r²SCAN predicts that tetragonal Bi2ZnTiO6 (bismuth zinc titanium oxide) (I4mm, #107) has an energy separation between the two highest valence bands of 0.00 eV.